DFT results

Crystal	Space group	Functional	Mean distance from Te to its 6 nearest neighbours [Å]	Mean distance from S to its 6 nearest neighbours [Å]
LaIn2BiTeS3	Pm	r2SCAN meta-GGA	3.290	3.094